{"compound": "molybdenum triboride", "space_group": "R-3m, #166", "method": "linear response in r2SCAN", "electron-phonon coupling constant λ": 0.24}
{"compound": "ScMgMo", "space_group": "P4/nmm, #129", "method": "linear response in r2SCAN", "electron-phonon coupling constant λ": 0.33}